DFT results

Al₂HfO₅ glass, Clᵢ, site-averaged | HSE06 hybrid DFT (remark: this method failed its lab check; a learned potential made the glass) | effective Hubbard U in charge state 0: -0.65 eV
ZrO₂ glass, Oᵢ, site-averaged | HSE06 hybrid DFT (remark: this method failed its lab check; a learned potential made the glass) | effective Hubbard U in charge state 0: 1.14 eV | effective Hubbard U in charge state -1: -0.98 eV
SiN₁.₃₃₃ glass, Rh_Si, site-averaged | HSE06 hybrid DFT (remark: this method failed its lab check in oxides; a learned potential made the glass; only 3 of 6 sites gave a value) | effective Hubbard U in charge state 0: 0.83 eV
La₂O₃ glass, Auᵢ, site-averaged | HSE06 hybrid DFT (remark: this method failed its lab check; a learned potential made the glass) | effective Hubbard U in charge state +2: -0.76 eV | effective Hubbard U in charge state +1: 2.57 eV | effective Hubbard U in charge state 0: -1.75 eV